At the HSE06 + SOC level, conduction electrons in SrCF (space group C2/m) shows a highest power factor over relaxation time (300 K) of 10 ×10¹⁰ W/(m K² s), a highest power factor over relaxation time (600 K) of 31 ×10¹⁰ W/(m K² s) and a highest power factor over relaxation time (900 K) of 55 ×10¹⁰ W/(m K² s).

At the HSE06 + SOC level, electrons in SnGeO4 (space group I41md) shows a highest power factor over relaxation time (300 K) of 2.1 ×10¹⁰ W/(m K² s), a highest power factor over relaxation time (600 K) of 5.7 ×10¹⁰ W/(m K² s) and a highest power factor over relaxation time (900 K) of 10 ×10¹⁰ W/(m K² s).

According to HSE06 + SOC, conduction electrons in Mg3PN (space group P4/mbm) has a highest power factor over relaxation time (300 K) of 6.9 ×10¹⁰ W/(m K² s), a highest power factor over relaxation time (600 K) of 26 ×10¹⁰ W/(m K² s) and a highest power factor over relaxation time (900 K) of 54 ×10¹⁰ W/(m K² s).

According to HSE06 + SOC, p-type carriers in SnHfO4 (space group Cmmm) has a highest power factor over relaxation time (300 K) of 5.3 ×10¹⁰ W/(m K² s), a highest power factor over relaxation time (600 K) of 15 ×10¹⁰ W/(m K² s) and a highest power factor over relaxation time (900 K) of 30 ×10¹⁰ W/(m K² s).

At the r2SCAN + SOC level, electrons in beta-TaON (space group P21/c) shows a highest power factor over relaxation time (with a coefficient of at least 100 microvolt per K, 300 K) of 3.8 ×10¹⁰ W/(m K² s).

According to HSE06 + SOC, electrons in SrGa2O4 (space group P21/c) has a highest power factor over relaxation time (300 K) of 2.5 ×10¹⁰ W/(m K² s), a highest power factor over relaxation time (600 K) of 7.0 ×10¹⁰ W/(m K² s) and a highest power factor over relaxation time (900 K) of 13 ×10¹⁰ W/(m K² s).

At the HSE06 + SOC level, electrons in Sr2CuInO3S (space group P4/nmm) shows a highest power factor over relaxation time (300 K) of 2.1 ×10¹⁰ W/(m K² s), a highest power factor over relaxation time (600 K) of 5.6 ×10¹⁰ W/(m K² s) and a highest power factor over relaxation time (900 K) of 9.3 ×10¹⁰ W/(m K² s).

At the HSE06 + SOC level, electrons in BaYCuTeSe2 (space group Cmcm) shows a highest power factor over relaxation time (300 K) of 3.8 ×10¹⁰ W/(m K² s), a highest power factor over relaxation time (600 K) of 10 ×10¹⁰ W/(m K² s) and a highest power factor over relaxation time (900 K) of 18 ×10¹⁰ W/(m K² s).

At the r2SCAN + SOC level, p-type carriers in baddeleyite-type niobium(V) oxynitride (space group P2_1/c) shows a highest power factor over relaxation time (with a coefficient of at least 100 microvolt per K, 300 K) of 13 ×10¹⁰ W/(m K² s).

According to HSE06 + SOC, conduction electrons in alpha-BIBO has a highest power factor over relaxation time (300 K) of 4.1 ×10¹⁰ W/(m K² s), a highest power factor over relaxation time (600 K) of 11 ×10¹⁰ W/(m K² s) and a highest power factor over relaxation time (900 K) of 15 ×10¹⁰ W/(m K² s).

According to r2SCAN + SOC, p-type carriers in ordered Cd0.5Zn0.5Se (space group P3m1) has a highest power factor over relaxation time (with a coefficient of at least 100 microvolt per K, 300 K) of 4.5 ×10¹⁰ W/(m K² s).

At the HSE06 + SOC level, electrons in PbSbF7 (space group P-1) shows a highest power factor over relaxation time (300 K) of 5.7 ×10¹⁰ W/(m K² s), a highest power factor over relaxation time (600 K) of 15 ×10¹⁰ W/(m K² s) and a highest power factor over relaxation time (900 K) of 22 ×10¹⁰ W/(m K² s).

According to r2SCAN + SOC, conduction electrons in stannite copper cadmium germanium selenide (space group I-42m) (remark: The undoped crystal's own electrons and holes change the coefficient by 10 μV/K or more up to 10¹⁸ per cm³ at 600 K and up to 10¹⁹ at 900 K, and the second set's often at heavier doping and lower temperature too. Those values hang on the gap, and on giving electrons and holes the same relaxation time. r2SCAN usually makes a gap too narrow. HSE06 gives these bands a gap of 0.82 eV) has a highest power factor over relaxation time (300 K) of 1.7 ×10¹⁰ W/(m K² s), a highest power factor over relaxation time (600 K) of 7.1 ×10¹⁰ W/(m K² s) and a highest power factor over relaxation time (900 K) of 15 ×10¹⁰ W/(m K² s).

At the r2SCAN + SOC level, conduction electrons in B20 SnRh (remark: The undoped crystal's own electrons and holes change the coefficient by 10 μV/K or more up to 10²¹ per cm³ at 300 K, up to 10²¹ at 600 K and up to 10²¹ at 900 K, and the second set's often at heavier doping and lower temperature too. Those values, of which some even have their sign reversed, hang on the overlap, and on giving electrons and holes the same relaxation time. HSE06 gives these bands no gap) shows a highest power factor over relaxation time (300 K) of 0.19 ×10¹⁰ W/(m K² s), a highest power factor over relaxation time (600 K) of 0.45 ×10¹⁰ W/(m K² s) and a highest power factor over relaxation time (900 K) of 1.7 ×10¹⁰ W/(m K² s).

At the HSE06 + SOC level, p-type carriers in LiC5H3O2N4·2H2O (space group P1) (remark: The holes are so heavy that they may hop rather than move in bands, which the calculation assumes) shows a highest power factor over relaxation time (300 K) of 6.0 ×10¹⁰ W/(m K² s), a highest power factor over relaxation time (600 K) of 5.4 ×10¹⁰ W/(m K² s) and a highest power factor over relaxation time (900 K) of 4.1 ×10¹⁰ W/(m K² s).

According to r2SCAN + SOC, p-type carriers in SnGa2MgAs4 (space group I-42m) (remark: The undoped crystal's own electrons and holes change the coefficient by 10 μV/K or more up to 10¹⁸ per cm³ at 900 K, and the second set's often at heavier doping and lower temperature too. Those values hang on the gap, and on giving electrons and holes the same relaxation time. r2SCAN usually makes a gap too narrow. HSE06 gives these bands a gap of 1.10 eV) has a highest power factor over relaxation time (300 K) of 8.9 ×10¹⁰ W/(m K² s), a highest power factor over relaxation time (600 K) of 32 ×10¹⁰ W/(m K² s) and a highest power factor over relaxation time (900 K) of 61 ×10¹⁰ W/(m K² s).

At the r2SCAN + SOC level, conduction electrons in TaRhO4 (space group I4_1md) (remark: The undoped crystal's own electrons and holes change the coefficient by 10 μV/K or more up to 10¹⁸ per cm³ at 900 K, and the second set's often at heavier doping and lower temperature too. Those values hang on the gap, and on giving electrons and holes the same relaxation time. r2SCAN usually makes a gap too narrow. HSE06 gives these bands a gap of 2.72 eV) shows a highest power factor over relaxation time (300 K) of 12 ×10¹⁰ W/(m K² s), a highest power factor over relaxation time (600 K) of 22 ×10¹⁰ W/(m K² s) and a highest power factor over relaxation time (900 K) of 27 ×10¹⁰ W/(m K² s).

At the HSE06 + SOC level, conduction electrons in hexagonal yttrium sesquioxide (space group P-3m1) shows a highest power factor over relaxation time (with a coefficient of at least 100 microvolt per K, 300 K) of 7.1 ×10¹⁰ W/(m K² s).

According to HSE06 + SOC, electrons in Zn2TiF8 (space group C2/m) (remark: The electrons are so heavy that they may hop rather than move in bands, which the calculation assumes) has a highest power factor over relaxation time (300 K) of 5.6 ×10¹⁰ W/(m K² s), a highest power factor over relaxation time (600 K) of 6.6 ×10¹⁰ W/(m K² s) and a highest power factor over relaxation time (900 K) of 5.5 ×10¹⁰ W/(m K² s).

At the HSE06 + SOC level, holes in Bi2InS4F (space group C2/m) shows a highest power factor over relaxation time (300 K) of 22 ×10¹⁰ W/(m K² s), a highest power factor over relaxation time (600 K) of 47 ×10¹⁰ W/(m K² s) and a highest power factor over relaxation time (900 K) of 73 ×10¹⁰ W/(m K² s).

At the r2SCAN + SOC level, conduction electrons in MgCa2BaSi2O8 (space group P-3) shows a highest power factor over relaxation time (with a coefficient of at least 100 microvolt per K, 600 K) of 7.3 ×10¹⁰ W/(m K² s).

At the r2SCAN + SOC level, conduction electrons in cadmium hexacyanoruthenate(II) (space group P-31m) shows a highest power factor over relaxation time (300 K) of 9.3 ×10¹⁰ W/(m K² s), a highest power factor over relaxation time (600 K) of 21 ×10¹⁰ W/(m K² s) and a highest power factor over relaxation time (900 K) of 32 ×10¹⁰ W/(m K² s).

According to r2SCAN + SOC, conduction electrons in Ba3SiS5 (space group I4/mcm) has a highest power factor over relaxation time (300 K) of 8.1 ×10¹⁰ W/(m K² s), a highest power factor over relaxation time (600 K) of 21 ×10¹⁰ W/(m K² s) and a highest power factor over relaxation time (900 K) of 32 ×10¹⁰ W/(m K² s).

According to r2SCAN + SOC, p-type carriers in Ga2BaO3S (space group Imm2) (remark: The holes are so heavy that they may hop rather than move in bands, which the calculation assumes) has a highest power factor over relaxation time (300 K) of 8.6 ×10¹⁰ W/(m K² s), a highest power factor over relaxation time (600 K) of 6.7 ×10¹⁰ W/(m K² s) and a highest power factor over relaxation time (900 K) of 7.8 ×10¹⁰ W/(m K² s).

At the r2SCAN + SOC level, conduction electrons in barium zirconium oxide (space group R-3c) shows a highest power factor over relaxation time (with a coefficient of at least 100 microvolt per K, 300 K) of 13 ×10¹⁰ W/(m K² s) and a highest power factor over relaxation time (with a coefficient of at least 100 microvolt per K, 600 K) of 43 ×10¹⁰ W/(m K² s).

According to r2SCAN + SOC, conduction electrons in MgSiAsP (space group I2_12_12_1) has a highest power factor over relaxation time (with a coefficient of at least 100 microvolt per K, 300 K) of 2.6 ×10¹⁰ W/(m K² s), a highest power factor over relaxation time (with a coefficient of at least 100 microvolt per K, 600 K) of 17 ×10¹⁰ W/(m K² s) and a highest power factor over relaxation time (with a coefficient of at least 100 microvolt per K, 900 K) of 35 ×10¹⁰ W/(m K² s).

At the r2SCAN + SOC level, p-type carriers in SnAu2BaS4 (space group I222) (remark: The undoped crystal's own electrons and holes change the coefficient by 10 μV/K or more up to 10¹⁸ per cm³ at 900 K, and the second set's often at heavier doping and lower temperature too. Those values hang on the gap, and on giving electrons and holes the same relaxation time. r2SCAN usually makes a gap too narrow. HSE06 gives these bands a gap of 1.46 eV) shows a highest power factor over relaxation time (300 K) of 3.8 ×10¹⁰ W/(m K² s), a highest power factor over relaxation time (600 K) of 9.8 ×10¹⁰ W/(m K² s) and a highest power factor over relaxation time (900 K) of 16 ×10¹⁰ W/(m K² s).

According to r2SCAN + SOC, electrons in Na3TaF8 (space group C2/c) (remark: The electrons are so heavy that they may hop rather than move in bands, which the calculation assumes) has a highest power factor over relaxation time (300 K) of 4.0 ×10¹⁰ W/(m K² s), a highest power factor over relaxation time (600 K) of 3.0 ×10¹⁰ W/(m K² s) and a highest power factor over relaxation time (900 K) of 2.2 ×10¹⁰ W/(m K² s).

According to r2SCAN + SOC, p-type carriers in NASICON-type AgSn2P3O12 (remark: The holes are so heavy that they may hop rather than move in bands, which the calculation assumes) has a highest power factor over relaxation time (300 K) of 4.2 ×10¹⁰ W/(m K² s), a highest power factor over relaxation time (600 K) of 4.0 ×10¹⁰ W/(m K² s) and a highest power factor over relaxation time (900 K) of 3.3 ×10¹⁰ W/(m K² s).

According to r2SCAN + SOC, p-type carriers in Ge2Sb2Se5 (space group P-3m1) (remark: The undoped crystal's own electrons and holes change the coefficient by 10 μV/K or more up to 10¹⁸ per cm³ at 600 K and up to 10¹⁹ at 900 K, and the second set's often at heavier doping and lower temperature too. Those values hang on the gap, and on giving electrons and holes the same relaxation time. r2SCAN usually makes a gap too narrow. HSE06 gives these bands a gap of 0.38 eV) has a highest power factor over relaxation time (with a coefficient of at least 100 microvolt per K, 300 K) of 15 ×10¹⁰ W/(m K² s).

At the HSE06 + SOC level, p-type carriers in ZnMgSi2P4 (space group I-4) shows a highest power factor over relaxation time (300 K) of 19 ×10¹⁰ W/(m K² s), a highest power factor over relaxation time (600 K) of 55 ×10¹⁰ W/(m K² s) and a highest power factor over relaxation time (900 K) of 81 ×10¹⁰ W/(m K² s).

According to HSE06 + SOC, holes in In2TeS4 (space group I4/m) has a highest power factor over relaxation time (300 K) of 27 ×10¹⁰ W/(m K² s), a highest power factor over relaxation time (600 K) of 32 ×10¹⁰ W/(m K² s) and a highest power factor over relaxation time (900 K) of 30 ×10¹⁰ W/(m K² s).